Calculated properties

At the HSE06 + spin-orbit coupling level, CB electrons in CuInS4Ti (Imma, no. 74) shows a maximum PF/τ at 300 K of 4.6 ×10¹⁰ W/(m K² s), a maximum PF/τ at 600 K of 13 ×10¹⁰ W/(m K² s) and a maximum PF/τ at 900 K of 22 ×10¹⁰ W/(m K² s). At the r2SCAN meta-GGA level, K2Be(SeO4)2·2H2O (P21/c) shows an electron DOS mass mde of 0.68 m_e, a conduction-band effective DOS at 300 K of 1.4e+19 cm^-3, a splitting between the lowest and second-lowest conduction bands of 0.54 eV, a mdh* of 29 m_e, a NV (300 K) of 4e+21 cm^-3 and a splitting of the top two valence bands of 0.00 eV. At the r2SCAN meta-GGA level, a (11-21)-oriented CrSi2-type HfSn2 surface (remark: on (11−21), with the saddle 0.27 eV below the gas) shows a r²SCAN barrier height Eb for dissociative chemisorption of gaseous NH3 of 0.00 eV. Measurements on undoped Cu2GeHgS4 (high-temperature orthorhombic, Pmn21) find a band gap of 1.6 eV. According to HSE06 hybrid DFT, a rhenium-for-germanium substitution in stannite-type Cu2GeHgS4 (substituted fraction x = 1/4) has a theoretical max. energy gap near EF of 0.396 eV, a theoretical energy gap between occupied and unoccupied states of 0.396 eV, a total spin magnetic moment of the cell of 1 μB and a maximum site-projected spin moment of 0.546 μB. At the HSE06 + spin-orbit coupling level, electrons in Cu2HgSiSe4 (Pmn21) shows a maximum PF/τ at 900 K with a Seebeck coefficient of at least 100 μV/K in magnitude of 6.9 ×10¹⁰ W/(m K² s). According to r2SCAN+rVV10, a W2C (010)/Sr2Si (100) junction (remark: this method failed a lab check: work of separation) has a W_sep of 2.35 J/m². At the r2SCAN+rVV10 level, a FePd (100)/Te (10-10) junction shows a shortest distance across the interface of 2.61 angstrom and an interfacial dipole of -0.70 eV. At the r2SCAN meta-GGA level, CrIr5Ti6 (Cmmm, no. 65) shows an ε2 at 3 eV excluding the intraband (Drude) term of 19 and an ε2 at 5 eV excluding the intraband (Drude) term of 14. At the PET-OMAD-S (machine-learned potential) level, SiV5 (Cmmm, no. 65) (external pressure of 1.5 GPa) shows a lowest zone-center optical phonon frequency (negative if imaginary) of 161.5 cm⁻¹. According to HSE06 hybrid DFT, CdZn7Se8 (F-43m) has a theoretical energy band gap of 2.2 eV. At the G0W0 with the Bethe-Salpeter equation (from r2SCAN) level, Ba2PdThO6 (R-3) shows a theoretical optical energy gap from BSE on top of G0W0 of 2.75 eV, a lowest direct excitonic transition energy from G₀W₀ and the Bethe–Salpeter equation of 2.78 eV and a binding energy Eb of the lowest singlet exciton (G₀W₀ bands) of 0.71 eV. According to r2SCAN+rVV10, Se4V (C2/c, no. 15) (300 K) has a lattice thermal conductivity κL of 3.2 W/m-K, an isotopically pure lattice thermal conductivity of 3.2 W/m-K, a κ_lat (grain size 100 nm) of 2.2 W/m-K, a thermal diffusivity α (lattice only) of 2.0 mm²/s, a volumetric specific heat at constant volume of 1.58 MJ/(m³ K) and a heat-capacity-weighted mean anharmonic linewidth relative to frequency (%) of 2.1. At the r2SCAN+rVV10 level, a Pt2Si (100)/Nb2O5 (001) junction shows a shortest distance across the interface of 1.70 angstrom and an interfacial dipole of 0.19 eV. According to r2SCAN meta-GGA, Zr3Ir2PdZnGa2 (Amm2) has a stiffness matrix element C11 of 170 GPa, a stiffness matrix element C12 of 145 GPa, a stiffness matrix element C13 of 142 GPa, a stiffness matrix element C22 of 254 GPa, a stiffness matrix element C23 of 118 GPa and a stiffness matrix element C33 of 260 GPa. At the r2SCAN meta-GGA level, a-Co68Nb18Hf14 (at.%) (remark: a learned potential made the glass; some cells are partly ordered) shows a ρ of 10.1 g/cm³. At the HSE06 hybrid DFT level, Ba2CsI5 (Immm, no. 71) shows a theoretical Eg (direct) of 4.17 eV, a theoretical Eg (with SOC) of 3.81 eV and a theoretical lowest direct bandgap including spin-orbit interaction of 3.91 eV. At the HSE06 + spin-orbit coupling level, positive charge carriers (holes) in N2TeTh2 (I4/mmm, no. 139) shows a maximum PF/τ at 300 K of 7.2 ×10¹⁰ W/(m K² s), a maximum PF/τ at 600 K of 23 ×10¹⁰ W/(m K² s) and a maximum PF/τ at 900 K of 43 ×10¹⁰ W/(m K² s). According to r2SCAN meta-GGA, As4Fe (C2/m, no. 12) has an E above hull of 12 meV per atom, an E_coh of 3.30 eV/atom and a mass density of 6.52 g/cm³. At the r2SCAN meta-GGA level, CuMg5Rh4 (P4/mmm, no. 123) shows a PDOS(EF) of rhodium 4d orbitals per eV per atom of Rh of 0.52 and a PDOS(EF) of copper 3d orbitals per eV per atom of Cu of 0.044. According to r2SCAN meta-GGA, Bi2Ca3O7 (Cmc21, no. 36) has a D(EF) with spin-orbit interaction of 0.20 per eV per atom. At the r2SCAN+rVV10 level, C11H16ClN5O2 (Cc, no. 9) shows an E above hull of 246 meV per atom, an E_coh of 4.56 eV/atom and a mass density of 1.58 g/cm³. At the r2SCAN shifted to the HSE06 gap level, calcium metatantalate (Fm-3m, no. 225) shows a direct-transition absorption onset at α = 10 × 10⁴ cm⁻¹ of 4.60 eV, an absorption coefficient at 589 nm from direct transitions of 0.00 per μm and an ideal solar cell efficiency for a 0.5 μm thick absorber with direct absorption only of 0.1 %. At the r2SCAN+rVV10 level, lanthanum diiodide (I4/mmm, no. 139) shows a stiffness matrix element C11 of 81.3 GPa, a stiffness matrix element C12 of 22.9 GPa, a stiffness matrix element C13 of 9.1 GPa, a stiffness matrix element C33 of 26.7 GPa, a stiffness matrix element C44 of 10.2 GPa and a stiffness matrix element C66 of 31.9 GPa. According to r2SCAN meta-GGA, NiPt6Ru (C2/m, no. 12) has a plasma energy ħω_p of 4.41 eV, a square root of the mean-square Fermi velocity of 3.18 ×10⁵ m/s, a ρ·λ of 9.43 ×10⁻¹⁶ Ω m², a lowest free-carrier plasma energy of 4.29 eV, an ωp,max of 4.47 eV and a ρ0λ along the best axis of 9.14 ×10⁻¹⁶ Ω m². According to a dielectric-dependent hybrid + spin-orbit coupling, the KNbO3/CaTiO3 interface on a (001) LaAl0.75Lu0.25O3 substrate has a band offset VBM(first layer) − VBM(second layer) of -0.007 eV, a theoretical band gap Eg of the first layer of 2.993 eV and a theoretical band gap Eg of the second layer of 3.858 eV. When CaCl2 (Pnnm) is measured, the formation enthalpy is -795.8 kJ/mol (hydrophilite, 298.15 K). At the vdW-DF2 level, orthorhombic calcium chloride (Pnnm, no. 58) shows a formation energy of -2.8 eV/atom. At the r2SCAN meta-GGA level, AlRh2Zn (P4/mmm, no. 123) shows a R(450 nm) of 49 %, a R(550 nm) of 48 %, a R(633 nm) of 50 % and a R(650 nm) of 50 %. According to r2SCAN meta-GGA, Na/Si (001) has an interfacial energy σ of 0.353 J/m². According to r2SCAN meta-GGA, Y4MgZn5 (P4/mmm) has a PDOS(EF) of yttrium 4d orbitals per eV per atom of Y of 1.30 and a PDOS(EF) of zinc 3d orbitals per eV per atom of Zn of 0.018. At the r2SCAN+rVV10 level, CoNiSi2Ti2 (R3m, no. 160) (remark: doubtful: the average over energy may be far from the value at the Fermi level itself, and can even change the other way) shows a DOS within ~0.2 eV of EF of 0.601 states/eV per atom. According to r2SCAN meta-GGA, BaF2Sr (R-3m, no. 166) has a ⟨ωph⟩ of 147 cm⁻¹, a Debye temperature θD from the average phonon frequency of 282 K, a largest frequency gap in the phonon band structure of 15 cm⁻¹, a zero-point energy of 27.4 meV per atom and a specific isochoric heat capacity cv at T = 298 K of 0.361 J g⁻¹ K⁻¹. According to r2SCAN+rVV10 with HSE06 band edges, Pmn21 Ag3PSe4(010) on P21/m Zn3Mo2O9(001) has a band offset VBM(film) − VBM(substrate) of 1.82 eV and a band offset CBM(film) − CBM(substrate) of -1.25 eV.